| formula | symmetry | theory | result |
|---|---|---|---|
| tetragonal rubidium thallium tin bromide RbTlSnBr<sub>4</sub> | #107 | r2SCAN+rVV10 | NN Sn–Br separation 2.80 Å; NN Tl–Br separation 3.01 Å; NN Rb–Br separation 3.30 Å |
| La6InGe2 | Immm | r²SCAN | distance between nearest germanium atoms 2.51 Å; NN La–Ge separation 3.07 Å; NN La–In separation 3.36 Å |
| Pd5PtAs | P4/mmm | r²SCAN | NN Pd–As separation 2.48 Å; NN Pd–Pt separation 2.79 Å |
| monoclinic ordered Ga<sub>0.7</sub>Al<sub>0.3</sub> | #12 | r²SCAN | NN Ga–Al separation 2.79 Å; distance between nearest gallium atoms 2.80 Å |
| tetragonal V-Cr-Pd compound VCrPd | #129 | r²SCAN | distance between nearest chromium atoms 2.55 Å; NN V–Pd separation 2.58 Å |
| C4H6O2N2 | P21/c | r2SCAN+rVV10 | NN H–N separation 1.03 Å; NN C–H separation 1.09 Å; NN C–O separation 1.25 Å |
| orthorhombic magnesium rhodium phosphide MgRh<sub>2</sub>P | #63 | r²SCAN | NN Rh–P separation 2.36 Å; NN Mg–Rh separation 2.77 Å |
| monoclinic lithium yttrium scandium telluride Li<sub>3</sub>Y<sub>2</sub>ScTe<sub>6</sub> | #12 | r2SCAN+rVV10 | NN Sc–Te separation 2.95 Å; NN Li–Te separation 2.98 Å; NN Y–Te separation 3.06 Å |